DFT results

[r2SCAN+rVV10] rhombohedral Al2O3(0001)/Sr3V2O8(0001): work of separation = 1.92 J/m², shortest distance across = 1.79 Å, interface dipole = 2.23 eV
[r2SCAN+rVV10] Sn(110)/Rh(111): work of separation = 3.18 J/m², shortest distance across = 2.56 Å, contact potential = -0.725 eV
[r2SCAN+rVV10] ZnSnP2(110)/NaCl(110), fit 2: work of separation = 0.698 J/m², shortest distance across = 2.65 Å, interface dipole = 1.36 eV
[r2SCAN+rVV10] AlP(110)/CdZnTe2(100) [zincblende (110)]: work of separation = 0.50 J/m², shortest distance across = 2.50 Å, interface dipole = 0.19 eV
[r2SCAN+rVV10] K2Pt(111)/CaMg2Bi2(0001): work of separation = 0.75 J/m², shortest distance across = 2.60 Å, interface dipole = -1.60 eV
[r2SCAN+rVV10] ZrSi2(010)/PbSb2O6(10-12) (remark: this method failed a lab check: work of separation): work of separation = 2.53 J/m²
[r2SCAN+rVV10] Mo2N(101)/PtCoO2(0001): work of separation = 6.54 J/m², shortest distance across = 2.43 Å, contact potential = -1.71 eV
[r2SCAN+rVV10] Mo(110)/CaSb2O6(11-20) (remark: this method failed a lab check: work of separation): work of separation = 3.86 J/m²
[r2SCAN+rVV10] SrF2(111)/SiS2(100): work of separation = 0.150 J/m², shortest distance across = 3.09 Å, interface dipole = 0.0882 eV
[r2SCAN+rVV10] Sr2Si(100)/NbBO4(110): work of separation = 1.07 J/m², shortest distance across = 2.40 Å
[r2SCAN+rVV10] BaMgF4(010)/InGaAs2(112) [zincblende (110)]: work of separation = 0.59 J/m², shortest distance across = 2.20 Å, interface dipole = -1.09 eV
[r2SCAN+rVV10] Cmce P(010) on Cmc21 Si2N2O(010): work of separation = 0.467 J/m², shortest distance across = 1.74 Å, interface dipole = -0.447 eV
[r2SCAN+rVV10] V(111)/Zn(0001): work of separation = 3.56 J/m², shortest distance across = 2.59 Å, contact potential = -0.490 eV
[r2SCAN+rVV10] CdSnAs2(110)/CdSnP2(110): work of separation = 1.51 J/m², shortest distance across = 2.52 Å, interface dipole = -0.12 eV
[r2SCAN+rVV10] CdF2(110)/hexagonal GaN(11-20), fit 3: work of separation = 1.34 J/m², shortest distance across = 1.90 Å, interface dipole = -1.15 eV
[r2SCAN+rVV10] BaAg2(121)/TiC(100): work of separation = 1.38 J/m², shortest distance across = 2.24 Å, contact potential = -1.96 eV
[r2SCAN+rVV10] YAg(110)/Bi2Sn2O7(110) (remark: this method failed a lab check: work of separation): work of separation = 3.44 J/m²
[r2SCAN+rVV10] SrAg5(10-10)/CaTi2O4(001): work of separation = 1.37 J/m², shortest distance across = 2.56 Å, contact potential = 1.45 eV
[r2SCAN+rVV10] P-3m1 CaMg2Bi2(0001) on P-3m1 Ge2Sb2Te5(0001): work of separation = 0.43 J/m², shortest distance across = 3.00 Å
[r2SCAN+rVV10] Cmcm ZrGe2(010) on Pnma Bi2S3(100) (remark: this method failed a lab check: work of separation): work of separation = 1.30 J/m²
[r2SCAN+rVV10] Sb2Te(0001)/triclinic HfZrO4(001) [baddeleyite (001)] (remark: this method failed a lab check: work of separation): work of separation = 0.432 J/m²
[r2SCAN+rVV10] Mo(110) on top of X1 oxyorthosilicate-type La2SiO5(−101) (remark: this method failed a lab check: a work of adhesion's change between two substrates): work of separation = 1.31 J/m², work of adhesion (at most twice the metal's surface energy) = 1.31 J/m², contact angle = 128 degrees
[r2SCAN+rVV10] Al(100)/Pd5B2(100), fit 3: work of separation = 3.76 J/m², shortest distance across = 2.39 Å
[r2SCAN+rVV10] NdOCl(001)/TeO2(100): work of separation = 0.19 J/m², shortest distance across = 3.27 Å, interface dipole = 0.15 eV
[r2SCAN+rVV10] ZrGeO4(001)/Ge2ON2(010): work of separation = 1.54 J/m², shortest distance across = 1.85 Å, interface dipole = -0.783 eV
[r2SCAN+rVV10] Al(001) on top of Al-terminated aluminium diboride-type AlB2(0001): work of separation = 2.04 J/m², work of adhesion (at most twice the metal's surface energy) = 2.04 J/m², contact angle = 45 degrees, spacing = 2.06 Å
[r2SCAN+rVV10] Fd-3m ZnGa2O4(100) on I4/mmm Ba2PbO4(001): work of separation = 1.62 J/m², shortest distance across = 1.81 Å, interface dipole = 2.44 eV
[r2SCAN+rVV10] CrSb(0001)/Bi4Se3(0001): work of separation = 1.41 J/m², shortest distance across = 2.63 Å, contact potential = -1.72 eV
[r2SCAN+rVV10] Fm-3m BaF2(110) on I4/mcm Ba3SiO5(112): work of separation = 0.922 J/m², shortest distance across = 2.55 Å, interface dipole = 1.10 eV
[r2SCAN+rVV10] RuSb2(101)/BaTe2(112): work of separation = 1.06 J/m², shortest distance across = 2.65 Å, interface dipole = 0.95 eV
[r2SCAN+rVV10] MgF2(100)/NaHF2(11-20): work of separation = 0.58 J/m², shortest distance across = 1.93 Å, interface dipole = 1.92 eV
[r2SCAN+rVV10] V2AlC(0001)/Cu2CdGeS4(010) (remark: this method failed a lab check: work of separation): work of separation = 3.04 J/m²